DFT results

compound & symmetry & functional & result \\
\hline
Na3FeSiO7C & P2_1/m & hybrid DFT (HSE06) & calculated least direct gap 4.12 eV \\
VPt6Ga & P4/mmm & DFT (r2SCAN) & shear modulus 89.3 GPa; Young's modulus 239 GPa; Poisson ratio 0.34; density 18 g/cm³; hydrostatic bulk modulus 246 GPa; universal anisotropy index 0.13 \\
NaAu3Ga4S8 & P1 & r2SCANh & calculated band gap with spin-orbit coupling 2.47 eV; density 5.22 g/cm³; energy above competing phases 33 meV/atom \\
tetragonal AgTmTe2 & - & r2SCAN+rVV10 & elastic constant (C11) 74.3 GPa; elastic constant (C12) 36.5 GPa; elastic constant (C13) 41.2 GPa; elastic constant (C33) 69.4 GPa; elastic constant (C44) 29.8 GPa; elastic constant (C66) 40.7 GPa \\
SnBaTl2Te4 & Pnma & Boltzmann equation in r2SCAN+rVV10 & mean width of the phonons, as a share of their frequency, at 300 K by the Boltzmann equation in r2SCAN 27.18 % \\
Ir7Tb4Ge6 & Im-3m & DFT (r2SCAN) & reflectance (450 nm) 50 %; reflectance (550 nm) 54 %; reflectance (633 nm) 49 %; reflectance (650 nm) 48 % \\
NiSrP & P-6m2 & AM05 & volume 19 Å³/atom \\
Al3CoNb3Si2 & P-62m & DFT (r2SCAN) & interband ε2 (3 eV) 16; interband ε2 (5 eV) 13 \\